First-principles data

Ag$_2$In$_2$SiSe$_6$ (space group Cc), neutral vacancy on the selenium sublattice (VSe) (site 3 of 6), 44-atom simulation cell / hybrid DFT (HSE06) / largest shift of a host atom: 0.823 Å
MnAu$_2$ (space group Pnma), neutral interstitial helium ($\mathrm{He_{i}}$), 24-atom simulation cell / DFT (r2SCAN) / largest shift of a host atom: 0.466 Å
ZrSnS2Te2 (space group Cm), neutral Zr interstitial, 24-atom cell / DFT (r2SCAN) / largest shift of a host atom: 0.501 Å